{"formula": "Ga2AgCo4Fe", "sg": "P4/mmm, no. 123", "case": "at the lattice parameters of FeRh4AgGa2", "xc": "DFT-PBEsol", "density of states within about 0.2 eV of the Fermi level [states/eV per atom]": 1.054, "spin polarisation near the Fermi level [%]": -52.62, "largest spin moment on one atom [μB]": 2.772, "magnetocrystalline anisotropy (positive for an easy axis) [meV/atom]": 0.031, "magnetocrystalline anisotropy per volume (positive for an easy axis) [MJ/m³]": 0.365, "orbital moment of the most magnetic element [μB]": 0.061}